DFT results

Calculations on N on Se's site in Ag3SbSe2S2 (C2) (in the growth that favours it most) with r2SCAN+rVV10 with HSE06 band edges yield a formation energy for E_F in the middle of the band gap of 3.75 eV.

Calculations on the Al_Zn defect in ordered ZnGe0.5Si0.5N2 (P21) (site 2a at 0.41 0.5 0.88, in equilibrium with the phases into which the crystal would decompose) with r2SCAN with HSE06 band edges yield a formation energy for E_F in the middle of the band gap of 0.11 eV.

Calculations on the V_Al defect in TlAlGeS3 (P21/m) (in the growth that favours it most) with r2SCAN with HSE06 band edges (remark: further charges may be stable) yield a formation energy for E_F in the middle of the band gap of 0.45 eV.

With r2SCAN with HSE06 band edges, we obtain for the F_O defect in Ba2Si3O8 (P21/c) (site 4e at 0.23 0.23 0.48, in the growth that favours it most) a formation energy for E_F in the middle of the band gap of -0.03 eV.

Calculations on the O_Se defect in In4Se3 (Pnnm) (site 4g at 0.35 0.1 0, in the growth that favours it most) with r2SCAN+rVV10 with HSE06 band edges yield a formation energy for E_F in the middle of the band gap of 0.89 eV.

With r2SCAN with HSE06 band edges, we obtain for the F_O defect in AgCuAl2O4 (P-6m2) (site 2g at 0 0 0.18, in the growth that favours it most) (remark: further charges may be stable) a formation energy for E_F in the middle of the band gap of 1.83 eV.

Calculations on the Al_Sn defect in Ag2CdSnSe2S2 (Fmm2) (in the growth that favours it most) with r2SCAN+rVV10 with HSE06 band edges yield a formation energy for E_F in the middle of the band gap of 0.65 eV.

Calculations on the H_i defect in Cs2Ni3S4 (P63/mmc) (in the growth that favours it most) with r2SCAN+rVV10 with HSE06 band edges yield a formation energy for E_F in the middle of the band gap of 1.59 eV.

With r2SCAN+rVV10 with HSE06 band edges, we obtain for the V_As defect in ordered LiBaSb0.5As0.5 (P-6m2) (in the growth that favours it most) a formation energy for E_F in the middle of the band gap of 0.42 eV.

With r2SCAN+rVV10 with HSE06 band edges, we obtain for the Sn_Se defect in alpha-SnSe (in the growth that favours it most) a formation energy for E_F in the middle of the band gap of 1.57 eV.

Calculations on O vacancy in Li4UO5 (I4/m) (site 8h at 0.09 0.71 0, in the growth that favours it most) with r2SCAN with HSE06 band edges yield a formation energy for E_F in the middle of the band gap of 0.59 eV.

With r2SCAN with HSE06 band edges, we obtain for the N_S defect in Dy3AgGeS7 (P63) (site 6c at 0.1 0.58 0.65, in the growth that favours it most) (remark: further charges may be stable) a formation energy for E_F in the middle of the band gap of 2.11 eV.

With r2SCAN with HSE06 band edges, we obtain for the O_As defect in CdAl4As4Se (R3m) (site 3a at 0 0 0.05, in the growth that favours it most) a formation energy for E_F in the middle of the band gap of 2.88 eV.

With r2SCAN with HSE06 band edges, we obtain for In vacancy in MgIn2S4 (Fd-3m) (in the growth that favours it most) (remark: further charges may be stable) a formation energy for E_F in the middle of the band gap of 3.03 eV.

Calculations on the F_O defect in NASICON-type BaZr4(PO4)6 (site 18f at 0.07 0.22 0.7, in the growth that favours it most) with r2SCAN with HSE06 band edges yield a formation energy for E_F in the middle of the band gap of 0.39 eV.

With r2SCAN with HSE06 band edges, we obtain for interstitial H in beta-AgVO3 (Cm) (in equilibrium with the phases into which the crystal would decompose) a formation energy for E_F in the middle of the band gap of 0.47 eV.

Calculations on the V_Hf defect in ordered Hf0.5Ti0.5O2 (I41/a) (in the growth that favours it most) with r2SCAN with HSE06 band edges yield a formation energy for E_F in the middle of the band gap of 2.79 eV.

With r2SCAN+rVV10 with HSE06 band edges, we obtain for the Zn_Cd defect in ordered Cd0.875Zn0.125Te (F-43m) (site 4a at 0 0 0, in the growth that favours it most) a formation energy for E_F in the middle of the band gap of -0.02 eV.

With r2SCAN+rVV10 with HSE06 band edges, we obtain for Sn-site Tb in Janus SnSeS (growth conditions giving the lowest defect formation energy) (remark: further charges may be stable) a formation energy for E_F in the middle of the band gap of 1.37 eV.

With r2SCAN+rVV10 with HSE06 band edges, we obtain for the V_Bi defect in AgBiP2S6 (P-1) (in the growth that favours it most) (remark: further charges may be stable) a formation energy for E_F in the middle of the band gap of 1.10 eV.

With r2SCAN with HSE06 band edges, we obtain for the Cl_O defect in TiGe2O6 (C2/c) (site 8f at 0.13 0.52 0.44, in the growth that favours it most) (remark: further charges may be stable) a formation energy for E_F in the middle of the band gap of 0.23 eV.

Calculations on the F_S defect in Cu3NbSe2S2 (Cmm2) (in the growth that favours it most) with r2SCAN with HSE06 band edges yield a formation energy for E_F in the middle of the band gap of 2.05 eV.

With r2SCAN with HSE06 band edges, we obtain for the Si_Ga defect in CdGaPS (R3m) (in the growth that favours it most) a formation energy for E_F in the middle of the band gap of 0.02 eV.

Calculations on the V_H defect in Li4CaB10O16(OH)4 (Pnc2) (site 4c at 0.32 0.12 0.36, in the growth that favours it most) with r2SCAN with HSE06 band edges (remark: further charges may be stable) yield a formation energy for E_F in the middle of the band gap of 0.40 eV.

Calculations on interstitial F in SnPO3F (P21/c) (in the growth that favours it most) with r2SCAN+rVV10 with HSE06 band edges yield a formation energy for E_F in the middle of the band gap of 0.82 eV.

With r2SCAN with HSE06 band edges, we obtain for the Zn_Sn defect in LiNbO3-type ZnSnO3 (R3c) (in the growth that favours it most) (remark: further charges may be stable) a formation energy for E_F in the middle of the band gap of 3.14 eV.

With r2SCAN with HSE06 band edges, we obtain for the N_P defect in pseudocubic Si3P4 (P-43m) (in the growth that favours it most) a formation energy for E_F in the middle of the band gap of 1.68 eV.

Calculations on the Dy_Ca defect in β-CaB4O7 (in the growth that favours it most) with r2SCAN with HSE06 band edges (remark: further charges may be stable) yield a formation energy for E_F in the middle of the band gap of 0.88 eV.

With r2SCAN+rVV10 with HSE06 band edges, we obtain for Cu vacancy in Cu2In2Te3S (C2) (in the growth that favours it most) a formation energy for E_F in the middle of the band gap of 0.03 eV.

Calculations on Lu on Ta's site in M-type LuTaO4 (C2/c) (in the growth that favours it most) with r2SCAN with HSE06 band edges (remark: further charges may be stable) yield a formation energy for E_F in the middle of the band gap of 0.25 eV.

Calculations on the N_S defect in AsS (Pbcn) (site 8d at 0.11 0.39 0.54, in the growth that favours it most) with r2SCAN+rVV10 with HSE06 band edges yield a formation energy for E_F in the middle of the band gap of 2.34 eV.

Calculations on the V_O defect in AgCoO2 (P63/mmc) (site 4e at 0 0 0.09, in the growth that favours it most) with r2SCAN with HSE06 band edges (remark: further charges may be stable) yield a formation energy for E_F in the middle of the band gap of 2.38 eV.